First-principles data

According to r²SCAN, Co1 Rh3 Ti4 (space group P4/mmm) has a Fermi-level DOS projected onto Ti 3d orbitals (per eV per Ti atom) of 1.21, a Fermi-level DOS projected onto Co 3d orbitals (per eV per Co atom) of 0.24 and a Fermi-level DOS projected onto Rh 4d orbitals (per eV per Rh atom) of 0.46.
At the r²SCAN level, Nb2S (space group C2/m) shows a Fermi-level DOS projected onto Nb 4d orbitals (per eV per Nb atom) of 0.72 and a Fermi-level DOS projected onto S 3p orbitals (per eV per S atom) of 0.12.
According to r²SCAN, Hf2Mn (space group Fd-3m) has a Fermi-level DOS projected onto Hf 5d orbitals (per eV per Hf atom) of 0.56 and a Fermi-level DOS projected onto Mn 3d orbitals (per eV per Mn atom) of 0.62.
At the r²SCAN level, C1 Co2 La2 Zn2 (space group C2/m) shows a Fermi-level DOS projected onto La 5d orbitals (per eV per La atom) of 0.60, a Fermi-level DOS projected onto La 4f orbitals (per eV per La atom) of 0.060, a Fermi-level DOS projected onto Co 3d orbitals (per eV per Co atom) of 0.59, a Fermi-level DOS projected onto Zn 3d orbitals (per eV per Zn atom) of 0.013 and a Fermi-level DOS projected onto C 2p orbitals (per eV per C atom) of 0.24.